DFT results

In1 Se1 [Pnnm] by DFT (PBEsol) → unit-cell volume (8 atoms) 204.1 Å³, volume per atom 25.51 Å³
Ba1 Ca1 Mg1 P2 [Cmc21] by r2SCAN+rVV10 → cell volume V 524.0 Å³, number of atoms in the cell 20, volume per atom 26.20 Å³
ordered Cd0.4Zn0.6Te [R3m] by Stillinger-Weber (force field) → unit-cell volume (hexagonal axes) 914.3 Å³, number of atoms in the cell 30
RbBSe3 [P21/c] by DFT (PBE) → unit-cell volume (Z = 4) 585.0 Å³
CaAg2SiSeS3 [P1] by TM (remark: doubtful: it relaxed to a cell whose proportions differ from the given one's by over 8%) → volume of the conventional unit cell (8 atoms) 170.4 Å³
Al2 Co1 Ru1 [Fm-3m] by PET-MAD-S 1.6 (machine-learned potential) → unit cell volume 197.3 Å³, number of formula units Z 4
Co4 Zn1 [I4/m] by DFT (PBEsol) → unit cell volume 108.2 Å³, number of atoms in the cell 10
Ag1 Bi1 I4 [Imma] by vdW-DF → cell volume V (24 atoms) 1053 Å³
Cr1 O9 P3 [C2/c] by r2SCAN+U → unit cell volume 637.5 Å³, number of atoms in the cell 52, volume per atom 12.26 Å³
Ag3 Al8 Ti1 [C222] by DFT (PBEsol) → cell volume (Z = 2) 420.4 Å³
Cl4 Mn1 Na2 [Pbam] by r2SCAN+U → conventional cell volume 316.5 Å³, number of formula units Z 2
As4 C5 [R3c] by PET-MAD-S 1.6+D3(BJ) (machine-learned potential) → cell volume (hexagonal axes, 54 atoms) 1189 Å³
In2AlGaP2As2 [Fmm2] by DFT (PBEsol) → unit-cell volume (32 atoms) 766.9 Å³
MgCdSe2 [R3m] by DFT (PBE) → volume of the unit cell (hexagonal axes) 339.7 Å³, number of formula units Z 3
WSe3 [P-421m] by PET-MAD-S 1.6 (machine-learned potential) → cell volume 619.3 Å³, number of atoms in the cell 16, volume per atom 38.71 Å³
ZrTiH4 [C2/m] by DFT (PBEsol) → unit cell volume 96.02 Å³, number of formula units Z 2
antifluorite K2PtCl6 [Fm-3m] by DFT (PBEsol) → unit cell volume 915.9 Å³, number of formula units Z 4, volume per atom 25.44 Å³
MnSeO4F [Pnma] by PBE+U → unit cell volume (Z = 4) 390.0 Å³
Ag1 C1 N1 [P6mm] by HSE06+D3 → volume of the unit cell 60.21 Å³, number of formula units Z 1
HgTe [F-43m] by SevenNet-l3i5 (machine-learned potential) → unit cell volume 295.5 Å³, number of formula units Z 4
Ba3 Cu8 K1 S8 [Pm] by DFT (r2SCAN) → cell volume (Z = 1) 393.2 Å³, volume per atom 19.66 Å³
InAlSb2 [R3m] by MACE-MPA-0 (machine-learned potential) → unit-cell volume (hexagonal axes, 12 atoms) 394.6 Å³
Cu1 Hf1 K1 Se3 [Cmcm] by DFT (r2SCAN) → unit cell volume (Z = 4) 577.0 Å³
Ba1 In1 Zn3 [I4mm] by vdW-DF3-opt2 → volume of the conventional unit cell (10 atoms) 235.0 Å³, volume per atom 23.50 Å³